{"compound": "SiN glass (atomic ratio Si:N = 42.9:57.1)", "system": "substitutional Yb on the Si site, site-averaged", "method": "HSE", "remark": "this method missed its lab check in oxides; a learned potential made the glass; only 2 of 6 sites gave a value", "vertical CTL (-1 → 0) vs. VBM [eV]": 0.09, "vertical transition level (-1 → 0), depth below the conduction band minimum [eV]": 4.21}
{"compound": "O-Si-N glass (36.4 at.% Si and 18.2 at.% N, balance O)", "system": "substitutional H on the O site, site-averaged", "method": "HSE", "remark": "this method missed its lab check in oxides; a learned potential made the glass; HSE06 spreads holes too much in silica; only 3 of 6 sites gave a value", "vertical CTL (+1 → 0) vs. VBM [eV]": 3.60, "vertical transition level (+1 → 0), depth below the conduction band minimum [eV]": 1.77}
{"compound": "O-Ga glass (40 at.% Ga, balance O)", "system": "substitutional Nb on the Ga site, site-averaged", "method": "HSE", "remark": "this method missed its lab check; a learned potential made the glass; only 1 of 6 sites gave a value", "vertical CTL (+2 → +1) vs. VBM [eV]": 4.11, "vertical transition level (+2 → +1), depth below the conduction band minimum [eV]": -0.32}
{"compound": "amorphous InGaZnO4", "system": "Al on Ga's site, mean over sites", "method": "HSE", "remark": "this method missed its lab check; a learned potential made the glass", "vertical CTL (+1 → 0) vs. VBM [eV]": 1.98, "vertical transition level (+1 → 0), depth below the conduction band minimum [eV]": 0.71}
{"compound": "O-Al glass (40 at.% Al, balance O)", "system": "substitutional Gd on the Al site, site-averaged", "method": "HSE", "remark": "this method missed its lab check; a learned potential made the glass; only 2 of 6 sites gave a value", "vertical CTL (+1 → 0) vs. VBM [eV]": 2.69, "vertical transition level (+1 → 0), depth below the conduction band minimum [eV]": 2.90}
{"compound": "amorphous SiO2", "system": "interstitial C, mean over sites", "method": "HSE", "remark": "this method missed its lab check; a learned potential made the glass; HSE06 spreads holes too much in silica; often inside a band", "vertical CTL (+1 → +2) vs. VBM [eV]": -0.59, "vertical transition level (+1 → +2), depth below the conduction band minimum [eV]": 8.09, "vertical CTL (-1 → -2) vs. VBM [eV]": 8.60, "vertical transition level (-1 → -2), depth below the conduction band minimum [eV]": -1.11}
{"compound": "O-Al-Mg glass (28.6 at.% Al and 14.3 at.% Mg, balance O)", "system": "substitutional Y on the Al site, site-averaged", "method": "HSE", "remark": "this method missed its lab check; a learned potential made the glass; only 2 of 6 sites gave a value", "vertical CTL (+1 → 0) vs. VBM [eV]": 1.89, "vertical transition level (+1 → 0), depth below the conduction band minimum [eV]": 3.46, "vertical CTL (-1 → 0) vs. VBM [eV]": 4.02, "vertical transition level (-1 → 0), depth below the conduction band minimum [eV]": 1.23}
{"compound": "O-Ta glass (28.6 at.% Ta, balance O)", "system": "O vacancy, site-averaged", "method": "HSE", "remark": "this method missed its lab check; a learned potential made the glass; only 2 of 12 sites gave a value", "vertical CTL (+2 → +1) vs. VBM [eV]": 4.72, "vertical transition level (+2 → +1), depth below the conduction band minimum [eV]": 0.13, "vertical CTL (-1 → -2) vs. VBM [eV]": 4.93, "vertical transition level (-1 → -2), depth below the conduction band minimum [eV]": -0.05}
{"compound": "amorphous ZrO2", "system": "Sb on Zr's site, mean over sites", "method": "HSE", "remark": "this method missed its lab check; a learned potential made the glass", "vertical CTL (0 → +1) vs. VBM [eV]": 1.96, "vertical transition level (0 → +1), depth below the conduction band minimum [eV]": 3.25, "vertical CTL (0 → -1) vs. VBM [eV]": 4.06, "vertical transition level (0 → -1), depth below the conduction band minimum [eV]": 1.15, "vertical CTL (-1 → 0) vs. VBM [eV]": 1.11, "vertical transition level (-1 → 0), depth below the conduction band minimum [eV]": 4.10}
{"compound": "O-Zr-Si glass (16.7 at.% Zr and 16.7 at.% Si, balance O)", "system": "substitutional Ti on the Zr site, site-averaged", "method": "HSE", "remark": "this method missed its lab check; a learned potential made the glass", "vertical CTL (+1 → 0) vs. VBM [eV]": 2.48, "vertical transition level (+1 → 0), depth below the conduction band minimum [eV]": 3.13, "vertical CTL (0 → -1) vs. VBM [eV]": 5.51, "vertical transition level (0 → -1), depth below the conduction band minimum [eV]": 0.05, "vertical CTL (-1 → 0) vs. VBM [eV]": 3.10, "vertical transition level (-1 → 0), depth below the conduction band minimum [eV]": 2.47}
{"compound": "amorphous HfO2", "system": "interstitial Al, mean over sites", "method": "HSE", "remark": "this method missed its lab check; a learned potential made the glass; only 3 of 6 sites gave a value", "vertical CTL (+2 → +3) vs. VBM [eV]": 2.58, "vertical transition level (+2 → +3), depth below the conduction band minimum [eV]": 3.03}
{"compound": "O-Hf-Si-N glass (18.2 at.% Hf, 18.2 at.% Si and 18.2 at.% N, balance O)", "system": "Hf antisite on the Si site, site-averaged", "method": "HSE", "remark": "this method missed its lab check in oxides; a learned potential made the glass; only 1 of 6 sites gave a value", "vertical CTL (0 → +1) vs. VBM [eV]": -0.08, "vertical transition level (0 → +1), depth below the conduction band minimum [eV]": 4.71}
{"compound": "O-La-Hf glass (18.2 at.% La and 18.2 at.% Hf, balance O)", "system": "N interstitial, site-averaged", "method": "HSE", "remark": "this method missed its lab check; a learned potential made the glass", "vertical CTL (-3 → -2) vs. VBM [eV]": 1.15, "vertical transition level (-3 → -2), depth below the conduction band minimum [eV]": 4.18}
{"compound": "O-Ge glass (33.3 at.% Ge, balance O)", "system": "substitutional Co on the Ge site, site-averaged", "method": "HSE", "remark": "this method missed its lab check; a learned potential made the glass; often inside a band", "vertical CTL (0 → +1) vs. VBM [eV]": -0.21, "vertical transition level (0 → +1), depth below the conduction band minimum [eV]": 5.43, "vertical CTL (-1 → -2) vs. VBM [eV]": 5.97, "vertical transition level (-1 → -2), depth below the conduction band minimum [eV]": -0.74}
{"compound": "O-Nb glass (28.6 at.% Nb, balance O)", "system": "substitutional Pb on the Nb site, site-averaged", "method": "HSE", "remark": "this method missed its lab check; a learned potential made the glass", "vertical CTL (0 → -1) vs. VBM [eV]": 2.59, "vertical transition level (0 → -1), depth below the conduction band minimum [eV]": 1.76, "vertical CTL (-1 → -2) vs. VBM [eV]": 4.21, "vertical transition level (-1 → -2), depth below the conduction band minimum [eV]": 0.12, "vertical CTL (-2 → -1) vs. VBM [eV]": 1.61, "vertical transition level (-2 → -1), depth below the conduction band minimum [eV]": 2.74}
{"compound": "O-Hf-Si glass (16.7 at.% Hf and 16.7 at.% Si, balance O)", "system": "substitutional Re on the Hf site, site-averaged", "method": "HSE", "remark": "this method missed its lab check; a learned potential made the glass; often inside a band", "vertical CTL (+2 → +3) vs. VBM [eV]": -0.14, "vertical transition level (+2 → +3), depth below the conduction band minimum [eV]": 6.08}